Simulation summary

At the r2SCAN level, monoclinic Ba2P2S6 (P21/c) shows a volume of the unit cell of 528.4 Å³ and a number of atoms in the cell of 20.
According to revTPSS, B2 BeCo has a volume of the conventional unit cell (2 atoms) of 16.88 Å³ and a volume per atom of 8.440 Å³.
At the r2SCAN level, tetragonal PdBe2S3 (P-4m2) shows a unit cell volume (Z = 4) of 380.9 Å³.
At the r2SCAN level, rhombohedral LuNa3Br6 (R3) shows a cell volume (hexagonal axes) of 907.5 Å³, a number of atoms in the cell of 30 and a volume per atom of 30.25 Å³.
At the r2SCAN level, hexagonal CoTaAs (P-62m) shows a unit-cell volume of 124.6 Å³ and a number of atoms in the cell of 9.
At the r2SCAN+rVV10 level, LiInZr2S6 (I41/amd) shows a cell volume (Z = 8) of 1784 Å³ and a volume per atom of 22.30 Å³.
According to PBEsol, orthorhombic ordered Ta0.5Nb0.5N (Imm2) has a volume of the conventional unit cell (8 atoms) of 85.34 Å³.
At the PBEsol level, tetragonal Ga2NiRuLa (P4/nmm) shows a volume of the conventional unit cell of 176.8 Å³ and a number of formula units Z of 2.
According to r2SCAN, VMn2Hf (Fm-3m) (remark: doubtful) has a conventional cell volume of 249.8 Å³ and a number of formula units Z of 4.
At the r2SCAN+D3(BJ) level, rhombohedral H3SBr (R3m) (remark: doubtful: it relaxed to a cell whose proportions differ from the given one's by over 8%) shows a cell volume (hexagonal axes, 15 atoms) of 222.9 Å³.
At the r2SCAN level, rhombohedral MgLi3O (R-3m) shows a unit cell volume (hexagonal axes, Z = 3) of 207.3 Å³.
According to r2SCAN, tetragonal ThGeO4 (I41/a) has a cell volume V of 306.5 Å³ and a number of formula units Z of 4.